crystal  space group  system  theory  result
C36H30I2P2Pd  P-1  -  r2SCAN+rVV10  ΔE_hull 164 meV per atom; atomisation energy per atom 5.10 eV atom⁻¹; ρ 1.85 g cm⁻³; formation energy per atom including spin-orbit coupling -0.001 eV atom⁻¹
Ga5 Pt1 Y3  P-62m, hexagonal  -  r²SCAN  yttrium electric field gradient (Vzz) -4.39 ×10²¹ V/m²; η of the EFG at Y 0.45
ordered Cs0.8Rb0.2Au  Cmcm, orthorhombic  -  HSE  calculated Eg^dir 0.39 eV; calculated band gap including spin-orbit coupling 0.34 eV
chondrodite Mg5Si2O8F2  -  600 K  r²SCAN  lattice thermal conductivity (kL) 4.7 W/(m K); κ_lat without phonon-isotope scattering 4.8 W/(m K); lattice contribution to the thermal conductivity with 100 nm grains 4.0 W/(m K); lattice thermal diffusivity (D_lat) 1.3 mm²/s; CV/V 3.54 MJ/(m³ K); heat-capacity-weighted anharmonic phonon linewidth as a percentage of frequency 3.0